First-principles data

Crystal & Space group & Functional & Remark & Result \\
\hline
Ta2AlC & R3m & SevenNet-l3i5 (machine-learned potential) & - & conventional cell volume (hexagonal axes, Z = 3) 174.8 Å³ \\
Ag1 F2 K1 & P63/mmc & PET-OMat-S (machine-learned potential) & - & conventional cell volume 139.8 Å³; number of atoms in the cell 8 \\
Ag1 Ba2 C1 Co1 & P4/mmm & r²SCAN & - & conventional cell volume (Z = 1) 124.8 Å³; volume per atom 24.96 Å³ \\
As4 Ga3 In1 & P-4m2 & GGA-PBEsol & - & conventional cell volume 191.7 Å³; number of formula units Z 1; volume per atom 23.97 Å³ \\
Cd1 Hg3 O4 & C2 & r2SCAN+rVV10 & - & conventional cell volume (16 atoms) 245.1 Å³ \\
Cu1 O3 V1 & C2/m & r2SCAN+U & - & conventional cell volume (Z = 4) 272.4 Å³; volume per atom 13.62 Å³ \\
Cu1 Ru1 Sc2 & Fm-3m & PET-OMat-S (machine-learned potential) & - & conventional cell volume 269.3 Å³; number of atoms in the cell 16 \\
B1 PbTe & - & GGA-PBE & - & conventional cell volume (8 atoms) 287.1 Å³ \\
Ce1 F1 Se1 & P4/nmm & SevenNet-l3i5 (machine-learned potential) & - & conventional cell volume (6 atoms) 119.0 Å³ \\
Sb1 Ti1 Zn2 & P4/mmm & HISS & - & conventional cell volume (4 atoms) 67.92 Å³; volume per atom 16.98 Å³ \\
Ba2 Mn1 O4 & I4/mmm & r²SCAN & not the ground state & conventional cell volume 204.8 Å³; number of formula units Z 2; volume per atom 14.63 Å³ \\
quaternary Heusler MnCoNiSn & - & MACE-MPA-0 (machine-learned potential) & - & conventional cell volume 219.9 Å³; number of atoms in the cell 16; volume per atom 13.75 Å³ \\